{"formula": "SrAuBi3", "sg": "Pmn21, orthorhombic", "xc": "r²SCAN+rVV10", "energy above the convex hull [meV per atom]": 120, "cohesive energy per atom [eV atom⁻¹]": 3.06, "N(EF) [per eV per atom]": 0.32, "γ_band [mJ/(mol K²)]": 3.80, "mass per unit volume [g/cm³]": 9.67, "formation energy with SOC [eV atom⁻¹]": -0.366}
{"formula": "AgSn5", "sg": "Cmmm, orthorhombic", "xc": "r2SCAN", "energy above the convex hull [meV per atom]": 234, "cohesive energy per atom [eV atom⁻¹]": 2.96, "N(EF) [per eV per atom]": 0.44, "γ_band [mJ/(mol K²)]": 6.18, "mass per unit volume [g/cm³]": 7.40, "formation energy with SOC [eV atom⁻¹]": 0.237}